## monoclinic TiAgOF3 [Pc]
optB86b-vdW results
atomic volume: 13.4 A^3/atom

## rhombohedral AlBNP [R3m], [1-100], [0001] shear strain component = +4.5%
PBE+D3 results
theoretical lowest direct bandgap: 1.632 eV

## orthorhombic IrTiSc [Pnma]
the learned potential PET-MAD, at its own relaxed structure and not DFT's results
volume after relaxation with a machine-learning potential only: 18.16 A^3/atom
formation energy after relaxation with a machine-learned potential only: -0.829 eV/atom
energy above hull after MLIP-only relaxation: -6 meV atom⁻¹

## Cs2PdBi2 [Cmcm]
r²SCAN+rVV10 results
remark: without LO-TO splitting
highest phonon wavenumber at q = 0 (without LO–TO splitting): 194 cm⁻¹

## rocksalt bismuth monoselenide
r²SCAN+rVV10 results
magnetization M: 0.00 μ_B/atom

## monoclinic PaOBrF2 [C2/m]
r²SCAN+rVV10 results
volumetric mass density: 5.70 g/cc
crystal binding energy relative to isolated atoms: 5.97 eV/atom

## tetragonal PtRuHfSi2 [I-4m2]
DFT (PBEsol) results
(ρλ)_ab: 16.22 10⁻¹⁶ Ω m²
bulk resistivity × MFP, c direction: 9.503 10⁻¹⁶ Ω m²
Poisson's ratio from the Hill-averaged bulk and shear moduli: 0.309
longitudinal wave speed c_L in a polycrystal: 5.404 km s⁻¹
transverse sound velocity v_t of the polycrystalline aggregate: 2.839 km s⁻¹
Debye temperature from elastic wave velocities: 381.4 K

## orthorhombic GaNaOSe [Pmc21]
r²SCAN+rVV10 results
volumetric mass density: 3.96 g/cc
E_hull (compound itself excluded from the hull): 22 meV atom⁻¹
crystal binding energy relative to isolated atoms: 3.97 eV/atom